formula & space group & system & method & remark & result \\
\hline
MgCd4Te5 & I-4m2 & holes & HSE06 + SOC & - & largest ratio of power factor to scattering time at 300 K 5.5 ×10¹⁰ W/(m K² s); largest ratio of power factor to scattering time at 600 K 13 ×10¹⁰ W/(m K² s); largest ratio of power factor to scattering time at 900 K 23 ×10¹⁰ W/(m K² s) \\
C14H10Br2Cu2N4 & C2/c & - & r2SCAN+rVV10 shifted to the HSE06 gap & - & refractive index n (λ → ∞) 2.06; high-frequency dielectric constant ε_∞ 4.25; index of refraction at 589 nm 1.77; long-wavelength birefringence 0.596; birefringence at 589 nm 0.731; direct absorption edge (α = 1 μm⁻¹) 1.71 eV \\
CaAgInF6 & P42nm & holes & r2SCAN + SOC & The holes are so heavy that they may hop rather than move in bands, which the calculation assumes & largest ratio of power factor to scattering time at 300 K 21 ×10¹⁰ W/(m K² s); largest ratio of power factor to scattering time at 600 K 18 ×10¹⁰ W/(m K² s); largest ratio of power factor to scattering time at 900 K 14 ×10¹⁰ W/(m K² s) \\
CoMoTeO6 & P21212 & (001) surface, ending in 2 O over Mo, from the bulk band edges & HSE & - & surface ionization potential 8.09 eV \\
CuHg & Pm-3m & - & r2SCAN+rVV10 & - & transport spin polarization (negative if minority spins dominate) 0.00 %; rms Fermi velocity 14.59 10⁵ m/s; min. plasma freq. over all directions 9.30 eV; resistivity × mean free path (ρλ) 8.4 10⁻¹⁶ Ω m²; resistivity times electron mean free path along the axis where the product is smallest 8.4 10⁻¹⁶ Ω m²; resistivity–mean free path product along the least favorable axis 8.4 10⁻¹⁶ Ω m² \\
CaMg2In8 & C2/m & - & r²SCAN & - & zz component of the Ca electric-field-gradient tensor in its principal axis system 0.19 ×10²¹ V/m²; electric field gradient asymmetry η at the calcium nucleus 0.25; absolute value of eQV_zz/h at the calcium nucleus 0.190 MHz; highest NQR transition frequency for Ca 0.040 MHz; zz component of the Mg electric-field-gradient tensor in its principal axis system 0.18 ×10²¹ V/m²; electric field gradient asymmetry η at the magnesium nucleus 0.21 \\
Ti2CP & P63/mmc & - & r²SCAN & - & zz component of the P electric-field-gradient tensor in its principal axis system -2.88 ×10²¹ V/m²; electric field gradient asymmetry η at the phosphorus nucleus 0.00 \\
cesium uranyl bromide & P21/c & - & r2SCAN + SOC & The holes are so heavy that they may hop rather than move in bands, which the calculation assumes & S (undoped, 900 K) 1052 uV/K \\
BaFeIrAs2 & I-4m2 & - & r²SCAN & - & formation energy -0.68 eV per atom \\
Y5Cu2Al & I4/mcm & - & r²SCAN & - & maximum ρλ over the transport axes 21.6 ×10⁻¹⁶ Ω m²; transport spin polarisation 1 % \\
Cs2Cu2ZrS4 & C222 & - & r2SCAN+rVV10 shifted to the HSE06 gap & - & direct absorption edge (α = 1 μm⁻¹) 3.28 eV; calculated energy difference ΔE (absorption onset minus band gap) 0.26 eV; direct absorption edge (α = 10 μm⁻¹) 3.93 eV; α at 589 nm (direct transitions only) 0.00 per μm; ideal solar conversion efficiency of a 0.5 micron thick PV cell without phonon-assisted absorption 2.2 % \\
Au6GaSi & P-1 & - & r²SCAN & - & bare plasma frequency ω_pl 5.99 eV; rms band velocity at the Fermi level 8.85 ×10⁵ m/s; ρλ 12.8 ×10⁻¹⁶ Ω m²; smallest intraband plasma frequency 5.63 eV; plasma frequency along the direction where it is highest 6.51 eV; resistivity scaling figure of merit ρλ for the best axis 10.9 ×10⁻¹⁶ Ω m² \\
CaAuF6 & P-1 & - & r²SCAN & - & dE_g/dP 3.8 meV/GPa; calculated band gap volume deformation potential -0.14 eV; calculated direct-gap volume deformation potential a_V -0.26 eV; d ln M/d ln V -0.08; inverse volume compressibility 36.6 GPa \\
Cs3Ag2Cl2Br3 & I4/mmm & +2% uniaxial strain along [110] & rev-vdW-DF2 & - & elastic strain energy 1.538 meV per atom; uniaxial stress σ (positive in tension) 0.639 GPa \\
Ag2IF·H2O & P21 & electrons in the conduction band & r2SCAN + SOC & - & largest ratio of power factor to scattering time at 300 K 2.3 ×10¹⁰ W/(m K² s); largest ratio of power factor to scattering time at 600 K 6.3 ×10¹⁰ W/(m K² s); largest ratio of power factor to scattering time at 900 K 11 ×10¹⁰ W/(m K² s) \\
Sc12AgIn3 & P4/mmm & - & r²SCAN & - & net spin moment 0.38 μB/atom \\
(110)-oriented HfMoO4 surface & P2/c & - & r²SCAN & - & surface energy γ 1.25 J/m² \\
rubidium hexafluorosilicate & Fm-3m & - & r²SCAN & - & zz component of the Rb electric-field-gradient tensor in its principal axis system 0.00 ×10²¹ V/m²; zz component of the Si electric-field-gradient tensor in its principal axis system 0.00 ×10²¹ V/m²; zz component of the F electric-field-gradient tensor in its principal axis system 10.9 ×10²¹ V/m²; electric field gradient asymmetry η at the fluorine nucleus 0.00 \\
BiUTe & P4/nmm & - & r2SCAN+rVV10 & - & single-crystal elastic constant C11 105 GPa; single-crystal elastic constant C12 65.7 GPa; single-crystal elastic constant C13 27.6 GPa; single-crystal elastic constant C33 106 GPa; single-crystal elastic constant C44 32.3 GPa; single-crystal elastic constant C66 63.7 GPa \\
CaCu2O4 & Pmna & - & GGA-PBEsol & doubtful & average high-frequency dielectric constant 7.717; average κ_L at 300 K 7.627 W/m·K; mean phonon thermal conductivity κ_ph at 300 K, excluding phonon-isotope scattering 7.700 W/m·K; long-wavelength refractive index n_∞ averaged over polarisation directions 2.778 \\
MgHf3Zr2N6 & C2/m & - & HSE & - & calculated E_g 0.00 eV \\
Bi3ScS6 & R-3 & - & r2SCAN + SOC & The undoped crystal's own electrons and holes change the coefficient by 10 μV/K or more up to 10¹⁸ per cm³ at 900 K, and the second set's often at heavier doping and lower temperature too. Those values hang on the gap, and on giving electrons and holes the same relaxation time. r2SCAN usually makes a gap too narrow. HSE06 gives these bands a gap of 1.78 eV & a-axis Seebeck coefficient α_a (undoped, T = 900 K) 38 uV/K; S_c (undoped, 900 K) 188 uV/K \\
Li2Ni2PtO6 & C2/m & - & HSE & - & calculated E_g 1.85 eV \\
NaAgSb2 & P212121 & - & r²SCAN & - & highest principal lattice thermal conductivity (LTC) at 300 K from an r2SCAN phonon BTE calculation 0.70 W/m·K \\